Calculated properties

Within r2SCAN+SOC, BaCaCdAg in Amm2 is found to have a DOS near E_F (about ±0.2 eV) of 0.740 states/eV per atom and a ⟨v_F⟩ of 4.056 10⁵ m/s.
ruthenium iridium silicide (Ru3Ir2Si5) in No. 12 (lattice fixed to that of Co3Ir2Si5) was studied in DFT-PBEsol, where its DOS near E_F (about ±0.2 eV) equals 0.319 states/eV per atom.
cobalt aluminum silicide (Co2AlSi) in No. 123 was studied in GAM, where its DOS near E_F (about ±0.2 eV) equals 0.305 states/eV per atom, its ⟨v_F⟩ equals 5.412 10⁵ m/s, its near-E_F spin polarization equals 49.54 % and its largest local magnetic moment (spin contribution) equals 0.661 μB.
Within DFT (LDA), Sn3SSe2Te3 in P3m1 (on the lattice of Pt3SSe2Te3) (remark: doubtful) is found to have a DOS near E_F (about ±0.2 eV) of 0.433 states/eV per atom.
hafnium palladium selenide (HfPd2Se6) in No. 12 ((010) plane strained biaxially by -2%) was studied in rev-vdW-DF2, where its DOS near E_F (about ±0.2 eV) equals 0.170 states/eV per atom.
zirconium silicide (Zr5Si4) in No. 166 ((0001) plane strained biaxially by +0.75%) was studied in DFT-PBEsol, where its DOS near E_F (about ±0.2 eV) equals 0.358 states/eV per atom and its average in-plane stress (tensile positive) equals 0.651 GPa.
Within vdW-DF-cx, intermetallic Mn5Pb2Al in No. 139 is found to have a DOS near E_F (about ±0.2 eV) of 0.942 states/eV per atom, a near-E_F spin polarization of -26.19 % and a largest local magnetic moment (spin contribution) of 2.819 μB.
Within DFT-HSE06, intermetallic Pt3Fe3Cu2 in No. 65 is found to have a DOS near E_F (about ±0.2 eV) of 0.345 states/eV per atom, a near-E_F spin polarization of -45.91 % and a largest local magnetic moment (spin contribution) of 3.563 μB.
Within SCAN, B4N3As in Amm2 is found to have a DOS near E_F (about ±0.2 eV) of 0.013 states/eV per atom.
Within LDA+SOC, intermetallic MgY2Cu in No. 123 is found to have a DOS near E_F (about ±0.2 eV) of 1.030 states/eV per atom and a ⟨v_F⟩ of 2.732 10⁵ m/s.
ScRh2Cu in P4/mmm was studied in DFT-PBEsol, where its DOS near E_F (about ±0.2 eV) equals 1.210 states/eV per atom, its ⟨v_F⟩ equals 2.861 10⁵ m/s, its Voigt–Reuss–Hill shear modulus equals 71.50 GPa, its modulus of elasticity (Hill average) equals 189.6 GPa, its elastic stiffness c11 equals 251.1 GPa and its elastic stiffness c12 equals 143.6 GPa.
intermetallic V8Re in No. 139 was studied in OFR2, where its DOS near E_F (about ±0.2 eV) equals 1.346 states/eV per atom.